Calculated properties

| crystal | space group | method | remark | total spin moment [μB per formula unit] |
|---|---|---|---|---|
| Cs2CeCu3F12 | R-3m | r2SCAN+U | - | 1.00 |
| BaSr₂SiO₅ | I4/mcm, no. 140 | DFT-HSE06 | - | 0.00 |
| Al4Pu4O11 | Pm | DFT-r2SCAN | - | 0.00 |
| MgIn₂SnP₄ | I-42m, no. 121 | r2SCAN+rVV10 | - | 0.00 |
| Ti₂VAl | Cmcm, no. 63 | DFT-r2SCAN | - | 1.9 |
| La3As2Te | P-3m1 | DFT-r2SCAN | - | 0.00 |
| SrY₆TcSi₈O₂₈ | P1, no. 1 | DFT-r2SCAN | the magnetic order is undecided | 3.00 |
| Pt₂NiGa | Pmmn, no. 59 | DFT-r2SCAN | - | 0.00 |
| Ra₆Pt₂TlBi | Pmn2₁, no. 31 | r2SCAN+rVV10 | - | 0.00 |
| Cd₂PI | I-42d, no. 122 | r2SCAN+rVV10 | - | 0.00 |
| TiCr₅Se₆ | P-31m, no. 162 | DFT-PBEsol | doubtful; another spin order may be lower | 15.95 |
| GeSe2 | P-3m1 | HSE06+D3 | - | 0.00 |
| Cr2SbTe6 | P-31m | DFT (LDA) | other calculations of this phase find no net moment | 4.39 |
| Na₂LiP₇ | P-1, no. 2 | DFT-r2SCAN | - | 0.00 |
| HgAl₄P₄Se | R3m, no. 160 | r2SCAN+rVV10 | - | 0.00 |
| Sr₇LaCu₄V₄O₂₄ | P-43m, no. 215 | DFT-r2SCAN | - | 0.00 |
| KZn₂ScS₄ | P-3m1, no. 164 | DFT-r2SCAN | - | 0.00 |
| Ba₂HfZrN₄ | I-4, no. 82 | DFT-r2SCAN | - | 0.00 |
| Li₂ScCoF₇ | Imma, no. 74 | PBE+U | - | 0.00 |
| K₂Pd₃S₄ | Fddd, no. 70 | DFT-PBE | - | 0.00 |
| Pd₄PtAlI₂ | I4/mmm, no. 139 | r2SCAN+rVV10 | - | 0.00 |
| AgSi2P3 | Imm2 | r2SCAN+rVV10 | - | 0.00 |
| Sr₅Ga₆O₁₄ | P2₁/c, no. 14 | DFT-HSE06 | - | 0.00 |
| AcInBiSb | P2₁/m, no. 11 | DFT-r2SCAN | - | 0.00 |